Simulation summary

We ran r2SCAN on Mn2CoGaN in C2/m and found that its shear elastic modulus is 76.0 GPa, its elastic modulus is 192 GPa, its lateral contraction ratio ν is 0.26, its density is 7.12 g/cm3, its bulk modulus is 136 GPa and its universal elastic anisotropy index is 0.19. When Cs2HgI4 in P21/m is calculated with r2SCAN+rVV10, the shear elastic modulus is 4.0 GPa, the elastic modulus is 10.6 GPa, the lateral contraction ratio ν is 0.34, the density is 4.90 g/cm3, the bulk modulus is 10.6 GPa and the universal elastic anisotropy index is 4.6. When GdPtAs in P63/mmc is calculated with r2SCAN, the shear elastic modulus is 47.8 GPa, the elastic modulus is 126 GPa, the lateral contraction ratio ν is 0.32, the density is 11.5 g/cm3, the bulk modulus is 112 GPa and the universal elastic anisotropy index is 0.33. When Ba4CaCu2Fe4F28 in C2 is calculated with r2SCAN+U, the shear elastic modulus is 18.3 GPa, the elastic modulus is 48.2 GPa, the lateral contraction ratio ν is 0.32, the density is 4.49 g/cm3, the bulk modulus is 43.6 GPa and the universal elastic anisotropy index is 0.96. We ran r2SCAN on Sc5Ir4Ga in Cmmm and found that its shear elastic modulus is 75 GPa and its elastic modulus is 194 GPa. When Ti3Co2 in P4/mmm is calculated with r2SCAN, the shear elastic modulus is 78.3 GPa, the elastic modulus is 199 GPa, the lateral contraction ratio ν is 0.27, the density is 6.17 g/cm3, the bulk modulus is 145 GPa and the universal elastic anisotropy index is 0.11. We ran r2SCAN on Na2YScSe4 in R-3m and found that its shear elastic modulus is 30 GPa and its elastic modulus is 73 GPa. We ran r2SCAN+U on Co3B7O13I in R3c and found that its shear elastic modulus is 99.3 GPa, its elastic modulus is 245 GPa, its lateral contraction ratio ν is 0.24, its density is 4.33 g/cm3, its bulk modulus is 155 GPa and its universal elastic anisotropy index is 0.07. When C15H18N2 in P-1 is calculated with r2SCAN+rVV10, the shear elastic modulus is 5.2 GPa, the elastic modulus is 13.5 GPa, the lateral contraction ratio ν is 0.30, the density is 1.25 g/cm3, the bulk modulus is 10.6 GPa and the universal elastic anisotropy index is 3.0. We ran r2SCAN+U on Li2NiO2 in P-3m1 and found that its shear elastic modulus is 83 GPa and its elastic modulus is 206 GPa. We ran r2SCAN+rVV10 on Ca5Al2Bi6 in Pbam and found that its shear elastic modulus is 23 GPa and its elastic modulus is 58 GPa. We ran r2SCAN+rVV10 on In2SbP in I-42d and found that its shear elastic modulus is 28 GPa and its elastic modulus is 71 GPa.